Calculated properties

compound	symmetry	theory	result
ScRu3C	Pm-3m	r²SCAN	cell volume V (Z = 1) 66.73 Å³
Ga2Ni3V	P4/mmm	r²SCAN	unit cell volume (6 atoms) 72.00 Å³